- TlMg2SbTe4 (space group R-3m): r2SCAN+rVV10 total magnetic moment 0.00 μB per formula unit
- RaGd2F8 (space group C2/m): r²SCAN net moment 14.00 μB/formula unit
- Pd6Lu13 (space group Im-3): r²SCAN total magnetic moment 3.02 μB/formula unit
- SrMoF6 (space group R-3): PBEsol total spin moment per formula unit 2.0 μB
- Zn2MnI6 (space group P-31m): r²SCAN (remark: another spin order may be lower) magnetic moment 5.00 μB/formula unit
- BiNaKS2 (space group Pc): r2SCAN+rVV10 M_tot 0.00 μB per formula unit
- InBa6Ge2 (space group Immm): r²SCAN total spin moment per formula unit 1.96 μB
- AlSr2Ge3 (space group Pnma): r2SCAN+rVV10 total spin moment 0.00 μB/formula unit
- NbHf5N6 (space group C2/m): r²SCAN total spin moment per formula unit 0.00 μB
- MnNa2F4 (space group Fmmm): PBEsol net magnetic moment 0.00 μB/formula unit
- ZnAu4Cu8Sr (space group I4/mcm): r²SCAN net moment 0.00 μB/formula unit
- Nb2Lu4O11 (space group P2): PBE magnetic moment 0.00 μB/formula unit
- Bi2MnLa6 (space group P-62m): r2SCAN+rVV10 net moment 1.37 μB/formula unit
- Fe2Pt2Al (space group C2/m): optB88-vdW (remark: another spin order may be lower) net magnetic moment 5.38 μB/formula unit
- V2Mo2S3Te5 (space group P3m1): r²SCAN (remark: another spin order may be lower) magnetic moment per formula unit 2.00 μB
- C6H10GdN3O11P2 (space group C2/c): r2SCAN+rVV10 total magnetic moment 7.00 μB per formula unit